First-principles data

crystal	symmetry	method	remark	result	lab value
InTi	P4/mmm, No. 123	r2SCAN meta-GGA	-	density 7.134 g/cm³; mean distance to the nearest neighbour 2.979 Å; lattice constant a 2.979 Å; lattice constant c 4.267 Å; mean distance from the In site to its 12 nearest neighbours 2.992 Å	-
amorphous Ge78Pb22 oxide	-	r2SCAN+rVV10	a learned potential made the glass	density 5.01 g/cm³	-
MgCu2-type Co$_{2}$Gd	-	r2SCAN meta-GGA	-	density 9.74 g/cm³; energy above competing phases 8 meV/atom; cohesive energy 4.57 eV/atom; states at Fermi level 1.01 per eV per atom	density = 9.6 g/cm³
Zr–Mg–Ta metallic glass (43 at.% Zr, 40 at.% Mg and 17 at.% Ta)	-	r2SCAN meta-GGA	a learned potential made the glass	density 6.030 g/cm³; mean coordination 12.211; mean bond length 3.137 Å; formation energy 0.186 eV/atom	-
RuGaO$_{4}$	Cmmm, No. 65	r2SCAN meta-GGA	-	density 6.23 g/cm³	-
Sr$_{6}$Ba$_{5}$	Immm, No. 71	r2SCAN meta-GGA	-	density 2.90 g/cm³	-
MnZnHf	I4mm, No. 107	DFT (PBEsol)	-	density 10.73 g/cm³; mean distance to the nearest neighbour 2.641 Å; lattice constant a 3.196 Å; lattice constant c 9.056 Å; mean distance from the Zn site to its 14 nearest neighbours 2.899 Å	-
WTi$_{6}$Sc$_{2}$N$_{9}$	P1, No. 1	r2SCAN meta-GGA	-	density 6.40 g/cm³; cohesive energy 6.64 eV/atom; states at Fermi level 0.34 per eV per atom	-
AuPt3	Pmmm	r2SCAN meta-GGA	-	density 20.54 g/cm³; mean distance to the nearest neighbour 2.767 Å; lattice constant a 2.819 Å; lattice constant b 3.991 Å; lattice constant c 5.621 Å; mean distance from the Au site to its 12 nearest neighbours 2.831 Å	-
amorphous Si55Ca27Al18 oxynitride with 14% N	-	r2SCAN+rVV10	a learned potential made the glass	density 2.772 g/cm³; Young's modulus 89.543 GPa; mean coordination of the cations 4.582; mean bond length 1.943 Å; formation energy -2.848 eV/atom	-
amorphous Ge31Ga24Sb10Te35	-	r2SCAN+rVV10	a learned potential made the glass	density 5.466 g/cm³; Young's modulus 42.703 GPa; mean coordination 3.447; mean bond length 2.631 Å; formation energy -0.051 eV/atom	-
amorphous As21Sb13Ge6S60	-	a learned potential	-	density 3.265 g/cm³; number density 35.645 atoms/nm³; mean coordination 2.476	-
Al$_{3}$Pu	R$\bar{3}$m, No. 166	r2SCAN meta-GGA	-	density 7.01 g/cm³	Al3Pu (hexagonal, P63/mmc): density = 6.894 g/cm³ (form stable below 1188 K, X-ray density)
FeLa$_{2}$NaO$_{6}$	P2$_{1}$/c, No. 14	r2SCAN+U	-	density 6.00 g/cm³; energy above competing phases 6 meV/atom	-
W5Se8	C2/m	r2SCAN meta-GGA	-	density 10.00 g/cm³; mean distance to the nearest neighbour 2.508 Å; lattice constant a 11.79 Å; lattice constant b 7.248 Å; lattice constant c 8.374 Å; β of the conventional cell 134.0 °	-
Cd$_{3}$MgS$_{4}$	I$\bar{4}$2m, No. 121	r2SCAN meta-GGA	-	density 4.122 g/cm³; mean distance to the nearest neighbour 2.486 Å; lattice constant a 5.823 Å; lattice constant c 11.64 Å; mean distance from the Mg site to its 4 nearest neighbours 2.450 Å	-